DFT results

We ran r2SCAN+rVV10 shifted to the HSE06 gap on zirconium(IV) selenide (ZrSe$_2$) (space group I4/m, no. 87) and found that its n$_o$(589 nm) is 3.92 and its RI at 589 nm (along c) is 4.66.
When C$_{14}$H$_8$AuFeN$_7$ (space group C2/m, no. 12) is calculated with r2SCAN+rVV10, the iron 3d occupation number per atom is 6.6, the occupied Fe 3d band centre relative to the VBM is -1.14 eV, the gold 5d occupation number per atom is 9.5, the occupied Au 5d band centre relative to the VBM is -4.00 eV, the carbon 2p occupation number per atom is 2.5 and the occupied C 2p band centre relative to the VBM is -5.79 eV.
When Tl$_3$Ge$_2$Br$_2$Cl$_5$ (space group I4/mmm, no. 139) is calculated with r2SCAN+rVV10, the calculated min. direct gap (incl. SOC) is 1.24 eV.
When Zn$_2$Ti$_2$SnO$_7$ (space group Cmc2$_1$, no. 36) is calculated with r2SCAN, the convex hull distance ΔE$_{hull}$ is 112 meV atom⁻¹, the cohesive energy is 5.30 eV atom⁻¹, the D$_{calc}$ is 4.63 g/cm³ and the formation energy per atom including spin-orbit coupling is -2.339 eV atom⁻¹.
When Sr$_2$FeAmO$_6$ (space group Fm-3m, no. 225) is calculated with r2SCAN+U, the CBM effective mass is 1.50 m0.
We ran r2SCAN on La$_6$FeNiIn$_2$ (space group I4mm, no. 107) and found that its average net Bader charge per La atom is 1.02 e, its average net Bader charge per Fe atom is -1.15 e, its average net Bader charge per Ni atom is -1.27 e and its average net Bader charge per In atom is -1.84 e.
We ran r2SCAN on Mg on Hf's site next to Ta on Hf's site in HfO2 (space group Pca21) (remark: some electrons of Mg_Hf–Ta_Hf(-5) may be the host's own; Mg_Hf–Ta_Hf(-5) may not be converged) and found that its E(5−/2−) - E$_{VBM}$ is 4.70 eV.
When aluminum orthovanadate (AlVO$_4$) (space group P3$_1$21, no. 152) is calculated with r2SCAN, the enthalpy of formation is -2.83 eV atom⁻¹.